First-principles data

GeSb₂Te₄ (space group I-4m2, no. 119) | AM05 | unit cell volume (Z = 2) 432.9 Å³
TlCa₂I₅ (space group Cmcm, no. 63) | HSE06 hybrid DFT | unit-cell volume 1359 Å³ | number of formula units Z 4